## CaLa2Mg9 (space group #166)
DFT-r2SCAN results
real permittivity ε′ at 633 nm: -15
ε″(633 nm): 16

## C9H4MnN2O4 (space group P21/c)
r²SCAN+rVV10 results
2p-projected electron count per N site in the occupied bands: 3.5
normalized first moment of the occupied N 2p projected density of states about the VBM: -5.98 eV
1s-projected electron count per H site in the occupied bands: 0.6
normalized first moment of the occupied H 1s projected density of states about the VBM: -7.45 eV

## LaY15Sc4 (space group #123)
DFT-r2SCAN results
interstitial electron count per f.u.: 0.55

## ScZr (space group #187)
DFT-r2SCAN results
bulk modulus K: 75 GPa

## SrPbP (space group #129), under 4.5 GPa
optB88-vdW results
mean atomic volume: 28 A^3/atom

## (001)-oriented ordered CdTe0.75Se0.25 surface (space group #25)
DFT-r2SCAN results
surface energy σ: 0.4 J/m²

## Nb2Cu3Zn (space group #194)
DFT-r2SCAN results
σ_abs/V for a small spherical nanoparticle in water at λ = 400–700 nm: 14 μm²/μm³
σ_abs/V for a small spherical nanoparticle in water at λ = 700–1350 nm: 3.8 μm²/μm³

## Ag2CuSbSe4 (space group I-42m)
r²SCAN+rVV10 results
stiffness matrix element C11: 64.8 GPa
stiffness matrix element C12: 49.8 GPa
stiffness matrix element C13: 52.3 GPa
stiffness matrix element C33: 77.4 GPa
stiffness matrix element C44: 17.3 GPa
stiffness matrix element C66: 22.6 GPa